Calculated properties

When LaCe2PbSn6 in Cmmm is calculated with r2SCAN meta-GGA, the average partial charge on lanthanum by Bader partitioning is 1.33 e, the average partial charge on cerium by Bader partitioning is 1.32 e, the average partial charge on lead by Bader partitioning is -0.37 e and the average partial charge on tin by Bader partitioning is -0.60 e.

We ran r2SCAN+rVV10 on BiSb$_{3}$Se$_{6}$ in P2$_{1}$/m and found that its bulk/shear modulus ratio is 3.13, its longitudinal speed of sound is 2.66 km/s, its transverse elastic wave velocity v$_{t}$ is 1.26 km/s, its mean sound speed is 1.41 km/s, its θ$_{Debye}$ is 138 K and its minimal lattice thermal conductivity (k$_{min}$) is 0.31 W/m·K.

When TlInF$_{6}$ in R-3 (with the lattice vectors of BiInF$_{6}$) is calculated with GGA-PBEsol, the Voigt–Reuss–Hill shear modulus is 17.05 GPa, the modulus of elasticity (Hill average) is 34.55 GPa, the elastic stiffness c11 is 30.00 GPa, the elastic stiffness c12 is -11.46 GPa and the elastic stiffness c13 is 11.55 GPa.

When praseodymium stannate pyrochlore is calculated with r2SCAN meta-GGA (remark: 4f levels left out), the energy above the convex hull is 0.0 meV/atom, the density is 6.90 g/cm3 and the formation enthalpy with spin-orbit coupling is -2.750 eV atom⁻¹.

We ran r2SCAN+U on triuranium octoxide in Cmcm and found that its bulk elastic modulus is 154 GPa.

When a film of Mo$_{5}$Si$_{3}$(101) on Sr$_{3}$SiO$_{5}$(110) is calculated with r2SCAN+rVV10, the shortest nearest-neighbor distance across the interface is 1.96 Å and the interfacial dipole energy is 2.69 eV.

We ran r2SCAN meta-GGA on Ta$_{2}$AuC in P6$_{3}$/mmc and found that its Ta–C nearest-neighbor distance is 2.17 Å and its Ta–Au nearest-neighbor distance is 2.89 Å.

When SrZnAl in C2/m is calculated with r2SCAN meta-GGA, the real part of the dielectric function at 633 nm is -1.1 and the absorptive part ε$_{2}$ of the complex permittivity for 633 nm light is 26.

When Cs$_{4}$Au$_{7}$Sn$_{2}$ in R-3m is calculated with r2SCAN meta-GGA, the interband contribution to ε$_{2}$ at 3 eV is 8.4 and the interband contribution to ε$_{2}$ at 5 eV is 4.3.

When Pnma Ni2Si(100) on Pnma BaH2(011) is calculated with r2SCAN+rVV10 (remark: this method failed a lab check: work of separation), the ideal work of separation (W$_{sep}$) is 2.01 J/m^2.

We ran r2SCAN+rVV10 with HSE06 band edges on the SrMg(110)/SrF$_{2}$(110) contact (remark: this method failed a lab check: a barrier's change between two metals on one substrate) and found that its electron barrier height is 1.26 eV and its hole barrier height is 7.81 eV.

We ran r2SCAN meta-GGA on Ti$_{2}$GaN in P4/nmm and found that its net spin moment is 0.00 μB/atom.

When ZnAl2SiO6 in Cmce is calculated with PET-MAD, harmonic, on a structure that the potential relaxed and DFT didn't, the lowest Γ-point optical phonon frequency from a machine-learned potential (negative if imaginary) is 93 cm^-1, the MLIP highest zone-center phonon frequency without the non-analytical correction is 986 cm^-1, the lowest vibrational wavenumber among modes that double the unit cell (machine-learned force field, negative when imaginary) is 76 cm^-1, the imaginary soft-mode frequency from an ML potential (most negative value, 0 if none) is 0 cm^-1, the maximum phonon frequency (machine-learning potential) is 1056 cm^-1 and the average phonon frequency from a machine-learning interatomic potential is 475 cm^-1.

When NiRhIr in C2/m is calculated with r2SCAN meta-GGA, the magnon bandwidth W is 331 meV.

When LiSrPbReO$_{6}$ in R3 is calculated with r2SCAN meta-GGA, the density is 7.81 g/cm3, the formation energy with respect to competing phases is 16 meV/atom and the atomization energy per atom is 5.17 eV atom⁻¹.

When Te$_{2}$Se in R3m is calculated with r2SCAN+rVV10, the energy above the convex hull is 61 meV/atom, the atomization energy per atom is 2.53 eV atom⁻¹, the density is 5.98 g/cm3 and the formation enthalpy with spin-orbit coupling is 0.052 eV atom⁻¹.